* In0.25Al0.75N/In0.125Ga0.875N heterojunction, (0001) orientation, at the in-plane lattice constant of ZnO: HSE06 + spin-orbit coupling calculated first layer's gap 3.556 eV, calculated second layer's gap 2.685 eV
* LaSc0.25Lu0.75O3/LaAl0.25In0.75O3 on LaSc0.25Lu0.75O3(001): a dielectric-dependent hybrid + spin-orbit coupling calculated first layer's gap 6.296 eV, calculated second layer's gap 5.022 eV